* tetragonal InGa6AlN8 (P-42m): PET-OMAD-S (machine-learned potential) unit cell volume (16 atoms) 187.7 Å³
* tetragonal YPb2 (I41/amd): LDA unit cell volume 343.0 Å³, number of atoms in the cell 12
* cubic vacancy-ordered double perovskite rubidium hexaiodotellurate(IV): LAK unit cell volume 1652 Å³, number of formula units Z 4
* rhombohedral FePSe3 (R-3): r2SCAN+rVV10 unit cell volume (hexagonal axes) 600.5 Å³, number of atoms in the cell 30
* rock-salt AgCl (Fm-3m): MACE-MPA-0 (machine-learned potential) unit cell volume 178.1 Å³, number of formula units Z 4
* HfNbN2 (Imma): WC unit cell volume (Z = 8) 353.9 Å³
* orthorhombic NbNi2B4 (Immm): r²SCAN unit cell volume 120.5 Å³, number of atoms in the cell 14, volume per atom 8.610 Å³
* tetragonal AgAl5 (P4/mmm): r2SCAN+SOC unit cell volume 96.87 Å³, number of atoms in the cell 6, volume per atom 16.14 Å³
* orthorhombic InAlAsSb (Pmm2): PET-MAD-S 1.6 (machine-learned potential) unit cell volume 114.8 Å³, number of formula units Z 1
* Co12Ni12IrAu8 (P-3): r²SCAN unit cell volume 412.5 Å³, number of formula units Z 1
* Zr2VAg (P4/mmm): LDA unit cell volume 72.01 Å³, number of atoms in the cell 4
* orthorhombic Fe2IrTcO8 (Cmm2): r²SCAN unit cell volume 250.1 Å³, number of atoms in the cell 24
* trigonal Pb2SnS2Se (P3m1): GGA-PBE unit cell volume (6 atoms) 164.1 Å³, volume per atom 27.36 Å³
* NaBH4 (P42/nmc): PET-OMat-S+D3(BJ) (machine-learned potential) unit cell volume 103.0 Å³, number of formula units Z 2, volume per atom 8.580 Å³
* tetragonal MnNbO4 (I-4m2): r²SCAN unit cell volume (Z = 2) 139.7 Å³
* trigonal Ir2CoPdSi2 (P3m1): HSE (remark: doubtful) unit cell volume (Z = 2) 160.8 Å³, volume per atom 13.40 Å³
* monoclinic CaP2 (P21/m): MACE-MPA-0 (machine-learned potential) unit cell volume 123.4 Å³, number of formula units Z 2, volume per atom 20.56 Å³
* L12 Fe3Ge: r²SCAN unit cell volume (Z = 1) 49.16 Å³
* Hf2BCl2 (P-3m1): r2SCAN+rVV10 unit cell volume 93.05 Å³, number of formula units Z 1
* La2Pt2O7 (Fd-3m): r²SCAN unit cell volume (Z = 8) 1171 Å³
* vacancy-ordered double perovskite Rb2TiCl6 (Fm-3m): GGA-PBEsol unit cell volume 971.9 Å³, number of atoms in the cell 36
* HfZrSnGeO8 (Pm): GGA-PBEsol unit cell volume 140.2 Å³, number of formula units Z 1
* monoclinic CaV(PO4)2 (C2/m): r2SCAN+U unit cell volume (24 atoms) 286.6 Å³
* monoclinic In4SSe5 (C2/m): PET-OMAD-S (machine-learned potential) unit cell volume 498.7 Å³, number of atoms in the cell 20
* Mg3Hg4STe6 (R3m): GGA-PBEsol unit cell volume (hexagonal axes, 42 atoms) 1365 Å³
* lithium-intercalated graphite (LiC6): SevenNet-0 (machine-learned potential) unit cell volume (Z = 1) 59.40 Å³
* rhombohedral ZnSi(BO3)2 (R-3): HSE unit cell volume (hexagonal axes, Z = 3) 247.5 Å³, volume per atom 8.250 Å³
* orthorhombic NbCoP (Pnma): r²SCAN unit cell volume (12 atoms) 150.9 Å³, volume per atom 12.57 Å³
* elpasolite Rb2KCrF6: GGA-PBE unit cell volume (Z = 4) 721.6 Å³
* trigonal PbZn5Se4Te2 (P3m1): GGA-PBEsol unit cell volume 317.8 Å³, number of formula units Z 1, volume per atom 26.48 Å³
* CaAuZn3 (I4mm): vdW-DF3-opt2 unit cell volume 190.0 Å³, number of atoms in the cell 10
* orthorhombic Mn5V3 (Cmmm): MACE-MPA-0 (machine-learned potential) unit cell volume (16 atoms) 188.6 Å³